DFT results

crystal	symmetry	system	method	result
Fe2 O6 Sr1	P-31m	cell parameters taken from SrRu2O6	r2SCAN meta-GGA	lowest zone-center optical phonon frequency (negative if imaginary) 111.2 cm⁻¹
Ti6IrNi	Pm-3	-	r2SCAN meta-GGA	volume 15.3 Å^3/atom